DFT results

Pd5InSn in P4/mmm, tetragonal by r²SCAN → interband ε2 (3 eV) 9.0, interband ε2 (5 eV) 4.9
CdBe2O3 in P61, hexagonal by r²SCAN → volume 9.7 Å³ per atom
Ba4Ru3O10 in Cmce, orthorhombic by r²SCAN → rms displacement at 298 K (Ba, a) 0.085 Å, rms displacement at 298 K (Ba, b) 0.079 Å, rms displacement at 298 K (Ba, c) 0.104 Å, rms displacement at 298 K (Ru, a) 0.062 Å, rms displacement at 298 K (Ru, b) 0.065 Å, rms displacement at 298 K (Ru, c) 0.063 Å
In7P2As3Sb2 in R3m, rhombohedral, under uniaxial strain of -1.5% in the [1-100] direction by GGA-PBEsol → lowest optical phonon at the zone centre (negative if imaginary) 21.62 cm⁻¹
MgHgSn2P4 in I-4, Hg vacancy, in the growth that favours it most by r2SCAN+rVV10 with HSE06 band edges (remark: further charges may be stable) → formation energy with Fermi level in mid gap 2.22 eV
NaZr2BiTe2 in R-3m, rhombohedral by HSE → lowest optical phonon at the zone centre (negative if imaginary) 72.09 cm⁻¹
RbMnAs2O7 in P-1, triclinic by r2SCAN+U → electron mass (at 12° from [1−10]) 0.72 m_e, electron mass (at 13° from [110]) 1.4 m_e
YbClF in P4/nmm by r2SCAN + spin-orbit coupling (remark: The undoped crystal's own electrons and holes change the coefficient by 10 μV/K or more up to 10¹⁹ per cm³ at 300 K, up to 10²¹ at 600 K and up to 10²¹ at 900 K, and the second set's often at heavier doping and lower temperature too. Those values, of which some even have their sign reversed, hang on the gap, and on giving electrons and holes the same relaxation time. r2SCAN usually makes a gap too narrow. HSE06 gives these bands a gap of 2.61 eV; The holes are so heavy that they may hop rather than move in bands, which the calculation assumes) → undoped Seebeck coefficient (600 K) -329 μV/K, undoped Seebeck coefficient (900 K) -226 μV/K
CaPdIn in Pnma, orthorhombic by r²SCAN → field gradient Vzz (Ca) 1.43 ×10²¹ V/m², field gradient's asymmetry (Ca) 0.04, quadrupole coupling size (Ca) 1.42 MHz, highest NQR line (Ca) 0.303 MHz, field gradient Vzz (In) -8.37 ×10²¹ V/m², field gradient's asymmetry (In) 0.11
EuAl3AmO7 in Cmm2, orthorhombic by r²SCAN → sizes of spin moments (with spin-orbit coupling, Eu) 6.48 μB, sizes of spin moments (with spin-orbit coupling, Am) 5.60 μB, net spin moment (with spin-orbit coupling) 12.82 μB per formula unit
MgIr8, (110)-cut slab, ~12 Å thick ({100} of the parent cubic lattice), outermost Ir replaced by Ru by GGA-PBEsol → density of states within about 0.2 eV of the Fermi level 1.319 states/eV per atom
CaZnPF in P4/nmm, tetragonal, 600 K by r²SCAN → frequency below which heat is carried in 100 nm grains (50%) 80 cm-1, frequency below which heat is carried in 100 nm grains (90%) 234 cm-1